Q: What does DFT-PBEsol give for GaInMgS4 (R3m, No. 160)?
A: The unit cell volume (hexagonal axes) is 449.1 Å³ and the number of formula units Z is 3.

Q: What does DFT (r2SCAN) give for Ba2Cu3LiSb4 (P-4m2, No. 115)?
A: The unit cell volume is 241.6 Å³, the number of atoms in the cell is 10 and the volume per atom is 24.16 Å³.

Q: What does r2SCAN+rVV10 give for ordered Ba0.8Ca0.2S (R-3m, No. 166)?
A: The unit cell volume (hexagonal axes, 30 atoms) is 916.5 Å³.

Q: What does rev-vdW-DF2 give for BF7S (P213, No. 198)?
A: The unit cell volume is 692.3 Å³ and the number of atoms in the cell is 36.